First-principles data

DFT-r2SCAN run on Tc₂FeBe₃ [P6₃/mmc, No. 194] finished: magnetic moment = 0.00 μB per formula unit
r2SCAN+U run on UWO6 [P4] finished: magnetic moment = 0.00 μB per formula unit
DFT-HSE06 run on Li₁₀Au₃Zn₄GaAl₂As₁₀ [C2, No. 5] finished: magnetic moment = 0.00 μB per formula unit
r2SCAN+U run on Sr₅Mn₃O₈ [F222, No. 22] (remark: the magnetic order is undecided) finished: magnetic moment = 5.00 μB per formula unit
r2SCAN+U+rVV10 run on CoAlO₃ [P2₁/m, No. 11] finished: magnetic moment = 0.00 μB per formula unit
DFT-r2SCAN run on Ca₅Sn₃F [I4/mcm, No. 140] finished: magnetic moment = 0.65 μB per formula unit
DFT-r2SCAN run on NaCuMn2F8 [P-1] finished: magnetic moment = 8.00 μB per formula unit
DFT-r2SCAN run on rock-salt ScN [Fm-3m] finished: magnetic moment = 0.00 μB per formula unit
DFT-r2SCAN run on MgZnNF [Pmc2₁, No. 26] finished: magnetic moment = 0.00 μB per formula unit
DFT-r2SCAN run on Sc6Ga2N [Fm-3m] (remark: the magnetic order is undecided) finished: magnetic moment = 1.11 μB per formula unit
DFT-PBEsol run on ScHf3S6 [C2/m] finished: magnetic moment = 0.00 μB per formula unit
DFT-r2SCAN run on Sr₅GdCuMg₅O₁₂ [P2₁/m, No. 11] (remark: the magnetic order is undecided) finished: magnetic moment = 7.00 μB per formula unit
r2SCAN+D4 run on Dy₂Al₂TeSe₅ [Amm2, No. 38] (remark: 4f moments left out) finished: magnetic moment = 0.00 μB per formula unit
DFT-r2SCAN run on LuZrSb [I4/mmm, No. 139] finished: magnetic moment = 0.1 μB per formula unit
DFT-r2SCAN run on CeSi₂O₆ [P3̄1m, No. 162] finished: magnetic moment = 0.00 μB per formula unit
DFT-r2SCAN run on YMn3Si2 [C2/m] finished: magnetic moment = 0.00 μB per formula unit
DFT-r2SCAN run on Cr6C [C2/m] finished: magnetic moment = 0.00 μB per formula unit
DFT-r2SCAN run on shandite-type Ni₃Sn₂S₂ finished: magnetic moment = 0.00 μB per formula unit
DFT-PBEsol run on Ga3Zr8Si5Te8 [P-4m2] finished: magnetic moment = 0.00 μB per formula unit
DFT-r2SCAN run on YAl₃N₄ [Cm, No. 8] finished: magnetic moment = 0.00 μB per formula unit
r2SCAN+rVV10 run on Sc₂GeF₈ [C2/m, No. 12] finished: magnetic moment = 0.00 μB per formula unit
DFT-HSE06 run on Zn₂PdAuO₄ [P2/m, No. 10] finished: magnetic moment = 0.00 μB per formula unit
DFT-r2SCAN run on γ-LiFeO2 [I41/amd] (remark: other calculations of this phase find no net moment) finished: magnetic moment = 4.97 μB per formula unit
DFT-PBE run on Ba3MgTe4 [I-43m] finished: magnetic moment = 0.00 μB per formula unit